Simulation summary

compound  symmetry  theory  result  measured
La2Pt3  Cmce  r2SCAN  energy above hull 40 meV/atom; cohesive energy 6.15 eV/atom; states at Fermi level 0.45 per eV per atom; unenhanced Sommerfeld coefficient 5.25 mJ/(mol K²); density 12.63 g/cm³; formation energy with spin-orbit coupling -1.145 eV/atom  -
CaPdPb  P-62m, #189  r2SCAN  energy above hull 6 meV/atom; cohesive energy 3.69 eV/atom; states at Fermi level 0.48 per eV per atom; unenhanced Sommerfeld coefficient 3.39 mJ/(mol K²); density 8.43 g/cm³; formation energy with spin-orbit coupling -0.694 eV/atom  -
Y2Cu3Zn4Al  P-4m2, #115  r2SCAN  energy above hull 77 meV/atom; cohesive energy 3.26 eV/atom; states at Fermi level 0.50 per eV per atom; unenhanced Sommerfeld coefficient 11.8 mJ/(mol K²); density 6.42 g/cm³  -
Sr2MgRhZn6  R-3m  r2SCAN  energy above hull 70 meV/atom; cohesive energy 2.21 eV/atom; states at Fermi level 0.51 per eV per atom; unenhanced Sommerfeld coefficient 11.9 mJ/(mol K²); density 5.33 g/cm³  -
TiCuIn2  P4/mmm, #123  r2SCAN  energy above hull 59 meV/atom; cohesive energy 3.48 eV/atom; states at Fermi level 0.41 per eV per atom; unenhanced Sommerfeld coefficient 3.92 mJ/(mol K²); density 7.96 g/cm³  -
SrPd  Cmcm, #63  r2SCAN  energy above hull 0.0 meV/atom; cohesive energy 3.55 eV/atom; states at Fermi level 0.24 per eV per atom; unenhanced Sommerfeld coefficient 1.14 mJ/(mol K²); density 5.94 g/cm³  -
Ag3NiCl8  C2/m  r2SCAN+U+rVV10  energy above hull 16 meV/atom; states at Fermi level 0.33 per eV per atom; unenhanced Sommerfeld coefficient 9.5 mJ/(mol K²); density 4.05 g/cm³  -
CdI2-type RhTe2  -  r2SCAN+rVV10  energy above hull 38 meV/atom; cohesive energy 4.05 eV/atom; states at Fermi level 0.53 per eV per atom; unenhanced Sommerfeld coefficient 3.75 mJ/(mol K²); density 8.26 g/cm³; formation energy with spin-orbit coupling -0.440 eV/atom  density 8.26 g/cm³ (X-ray density)
Ru2TaSi  I4/mmm, #139  r2SCAN  energy above hull 42 meV/atom; cohesive energy 6.86 eV/atom; states at Fermi level 0.37 per eV per atom; unenhanced Sommerfeld coefficient 3.52 mJ/(mol K²); density 12.03 g/cm³; formation energy with spin-orbit coupling -0.561 eV/atom  -
TaNi12Si3  P4/mmm  r2SCAN  energy above hull 10 meV/atom; cohesive energy 5.27 eV/atom; states at Fermi level 0.21 per eV per atom; unenhanced Sommerfeld coefficient 8.0 mJ/(mol K²); density 9.30 g/cm³; formation energy with spin-orbit coupling -0.404 eV/atom  -
YMgSc4Se8  R3m  r2SCAN+rVV10  energy above hull 85 meV/atom; cohesive energy 5.05 eV/atom; states at Fermi level 0.43 per eV per atom; unenhanced Sommerfeld coefficient 14.0 mJ/(mol K²); density 4.29 g/cm³  -
LaPtAl6  P4/mmm, #123  r2SCAN  energy above hull 0.0 meV/atom; cohesive energy 4.55 eV/atom; states at Fermi level 0.22 per eV per atom; unenhanced Sommerfeld coefficient 4.16 mJ/(mol K²); density 5.27 g/cm³; formation energy with spin-orbit coupling -0.656 eV/atom  -